DFT results

KBa3BiZn2Ge3O14 (P21) by r2SCAN → conventional cell volume 807.4 Å³, number of formula units Z 2
RuNi2Cd (Fm-3m) by SCAN (remark: doubtful) → volume of the conventional unit cell (Z = 4) 215.6 Å³